Simulation summary

BaSrPb4Te6 (C2/m) by hybrid DFT (HSE06) → mean distance from Sr to its 6 nearest neighbours 3.328 Å, mean distance from Ba to its 6 nearest neighbours 3.425 Å